{"formula": "VSrAsO6", "sg": "P312, No. 149", "xc": "HSE06", "cell volume V [Å³]": 113.8, "number of atoms in the cell": 9}
{"formula": "Sc-Fe-Al compound ScFe4Al8", "sg": "I4/mmm, No. 139", "xc": "r2SCAN", "cell volume V (26 atoms) [Å³]": 368.4, "volume per atom [Å³]": 14.17}
{"formula": "C2H6ClCuN7", "sg": "P21/c, No. 14", "xc": "r²SCAN+rVV10", "cell volume V [Å³]": 702.4, "number of formula units Z": 4}
{"formula": "strontium palladium arsenide (Sr3Pd2As3)", "sg": "Cmcm, No. 63", "xc": "r2SCAN", "cell volume V [Å³]": 789.1, "number of atoms in the cell": 32}